DFT results

We ran DFT (r2SCAN) on monoclinic YSc5SiSe3S2 [Cm, monoclinic] and found that its volume of the unit cell (Z = 2) is 486.9 Å³.
When CuSn(BO3)2 [P-1] is calculated with r2SCAN+U, the volume of the unit cell is 96.50 Å³ and the number of formula units Z is 1.